crystal	space group	method	remark	result
ordered Sn$_{0.25}$Ge$_{0.75}$	P-4m2	r2SCAN	may be too low, without LO-TO splitting	phonon cut-off frequency ν$_{max}$ 267 cm-1
corundum-type Mg$_4$Ta$_2$O$_9$	P-3c1	r2SCAN	-	crystal density 6.20 g/cm3; decomposition energy (negative if stable) -24 meV/atom; cohesive energy 6.32 eV atom⁻¹
Pd8Cu2Ge	C2/m	r2SCAN	-	formation enthalpy -0.18 eV atom⁻¹
Li$_2$CdZnSb$_2$	R3m	r2SCAN	-	hole conductivity effective mass (directional harmonic mean) 0.137 mₑ